{"compound": "In2TeSe4", "space_group": "I4/m", "method": "r²SCAN+rVV10", "distance to the next valence band [eV]": 0.08}
{"compound": "Mg2CuAgAs2", "space_group": "Pm", "method": "r²SCAN", "nearest neighbours (Cu–As) [Å]": 2.48, "nearest neighbours (Mg–Cu) [Å]": 2.54, "nearest neighbours (Mg–Ag) [Å]": 2.64, "nearest neighbours (Ag–As) [Å]": 2.65}